Calculated properties

| formula | symmetry | functional | remark | result |
|---|---|---|---|---|
| hexagonal Cd3 Th1 | P6_3/mmc, #194 | DFT (r2SCAN) | - | volume of the conventional unit cell 198.8 Å³; number of formula units Z 2; volume per atom 24.85 Å³ |
| orthorhombic Cu2 S4 Sn1 Tl2 | Ibam, #72 | LAK | - | volume of the conventional unit cell 889.9 Å³; number of atoms in the cell 36; volume per atom 24.72 Å³ |
| CoFe | Pm-3m | DFT (PBEsol) | doubtful | volume of the conventional unit cell 20.42 Å³; number of atoms in the cell 2 |
| orthorhombic Al1 Mo3 Nb3 Pt1 | Pmm2, #25 | PET-OMat-S (machine-learned potential) | - | volume of the conventional unit cell 132.5 Å³; number of atoms in the cell 8 |
| rhombohedral Au1 B1 O3 | R-3, #148 | r2SCAN+rVV10 | - | volume of the conventional unit cell (hexagonal axes, Z = 18) 1245 Å³ |
| orthorhombic Ge1 Ir1 V1 | Pnma, #62 | DFT (r2SCAN) | - | volume of the conventional unit cell (12 atoms) 179.0 Å³; volume per atom 14.92 Å³ |
| hexagonal Al1 V3 Zn3 | P6_3/m, #176 | DFT (r2SCAN) | - | volume of the conventional unit cell 196.7 Å³; number of atoms in the cell 14; volume per atom 14.05 Å³ |
| rhombohedral Cl1 Np1 O1 | R-3m, #166 | r2SCAN+rVV10 | - | volume of the conventional unit cell (hexagonal axes, 18 atoms) 380.5 Å³; volume per atom 21.14 Å³ |
| rhombohedral Ca2 Pt1 Rh3 | R-3m, #166 | DFT (PBEsol) | - | volume of the conventional unit cell (hexagonal axes) 314.3 Å³; number of formula units Z 3 |
| rhombohedral ordered In0.75Al0.25N | R3m, #160 | MACE-MPA-0 (machine-learned potential) | - | volume of the conventional unit cell (hexagonal axes) 352.2 Å³; number of atoms in the cell 24 |
| rhombohedral C2 Mo1 Ti1 V1 | R3m, #160 | DFT (PBEsol) | - | volume of the conventional unit cell (hexagonal axes) 163.4 Å³; number of atoms in the cell 15 |
| MgZnGeO4 | Imma | DFT (r2SCAN) | - | volume of the conventional unit cell 284.9 Å³; number of formula units Z 4 |
| orthorhombic Cs1 Lu7 S11 | Cmce, #64 | HSE06+D3 | - | volume of the conventional unit cell (152 atoms) 3706 Å³ |
| monoclinic Li4 O5 Se1 | C2/c, #15 | DFT (r2SCAN) | - | volume of the conventional unit cell (40 atoms) 384.0 Å³; volume per atom 9.600 Å³ |
| trigonal Pd2 Sr6 Zn1 | P-31m, #162 | DFT (r2SCAN) | - | volume of the conventional unit cell (Z = 1) 365.9 Å³ |
| orthorhombic Co3 Fe3 Ni1 | Fmm2, #42 | DFT (r2SCAN) | - | volume of the conventional unit cell 315.0 Å³; number of formula units Z 4 |